Simulation summary

MnCo2Ni8 [C2/m] by DFT (PBEsol) → net magnetic moment 11.32 μB per formula unit